Computed values

hexagonal Zr-Zn compound ZrZn3 [P6_3/mmc, no. 194]; r²SCAN; electronic DOS at the Fermi energy 0.42 per eV per atom
tetragonal palladium titanium antimonide Pd2TiSb [P4/mmm, no. 123]; r²SCAN; electronic DOS at the Fermi energy 0.51 per eV per atom
Y2RhCu3 [Fmmm]; r²SCAN; electronic DOS at the Fermi energy 0.58 per eV per atom
monoclinic Y2Fe2Si2C [C2/m, no. 12]; r²SCAN; electronic DOS at the Fermi energy 0.33 per eV per atom
monoclinic Ca-Ir-In compound Ca2Ir2In [C2/c, no. 15]; r²SCAN; electronic DOS at the Fermi energy 0.58 per eV per atom
monoclinic lithium protactinium titanium telluride Li3PaTi2Te6 [C2/m, no. 12]; r2SCAN+rVV10; electronic DOS at the Fermi energy 0.066 per eV per atom
tetragonal magnesium zirconium antimonide MgZrSb [I4/mmm, no. 139]; r²SCAN; electronic DOS at the Fermi energy 0.47 per eV per atom
orthorhombic ruthenium aluminum germanide Ru3AlGe2 [Cmmm, no. 65]; r²SCAN; electronic DOS at the Fermi energy 0.26 per eV per atom
cubic Mn-Pt-Cu-Zn compound MnPtCuZn [F-43m, no. 216]; r²SCAN; electronic DOS at the Fermi energy 0.32 per eV per atom
tetragonal Ba2CuIO6 [I4/mmm, no. 139]; r²SCAN; electronic DOS at the Fermi energy 0.13 per eV per atom
monoclinic Zr-Pt-Ga compound Zr3PtGa3 [C2/m, no. 12]; r²SCAN; electronic DOS at the Fermi energy 0.47 per eV per atom
tetragonal V-W-Ru compound V2WRu [P4/mmm, no. 123]; r²SCAN; electronic DOS at the Fermi energy 0.42 per eV per atom
tetragonal Ta-Ru-Pt compound Ta5RuPt4 [P4/mmm, no. 123]; r²SCAN; electronic DOS at the Fermi energy 0.66 per eV per atom
hexagonal Gd-Pd-Pt-In compound GdPdPtIn [P6_3mc, no. 186]; r²SCAN; electronic DOS at the Fermi energy 0.52 per eV per atom
orthorhombic Ag-Zn-Sn compound Ag7Zn5Sn [Imm2, no. 44]; r²SCAN; electronic DOS at the Fermi energy 0.27 per eV per atom
tetragonal Mg-Ni-Rh-In compound MgNiRh4In2 [P4/mmm, no. 123]; r²SCAN; electronic DOS at the Fermi energy 0.30 per eV per atom
rhombohedral BaSr7MnFe7O24 [R3m, no. 160]; r2SCAN+U; electronic DOS at the Fermi energy 0.14 per eV per atom
tetragonal ordered CaCu2Ge0.5Si1.5 [P-4m2, no. 115]; r²SCAN; electronic DOS at the Fermi energy 0.34 per eV per atom
tetragonal Nb-Mo-In compound Nb14MoIn [P4/mmm, no. 123]; r²SCAN; electronic DOS at the Fermi energy 1.14 per eV per atom
orthorhombic Y-Rh-Pt compound Y3RhPt2 [Cmmm, no. 65]; r²SCAN; electronic DOS at the Fermi energy 0.47 per eV per atom
tetragonal tantalum gallium phosphide Ta4GaP [P4/mcc, no. 124]; r²SCAN; electronic DOS at the Fermi energy 0.48 per eV per atom
La2IrSn3 [Cm]; r²SCAN; electronic DOS at the Fermi energy 0.71 per eV per atom
monoclinic Cd-Bi compound CdBi2 [C2/m, no. 12]; r2SCAN+rVV10; electronic DOS at the Fermi energy 0.49 per eV per atom
tetragonal W-Mo-Cr compound W4Mo5Cr [P4/mmm, no. 123]; r²SCAN; electronic DOS at the Fermi energy 0.52 per eV per atom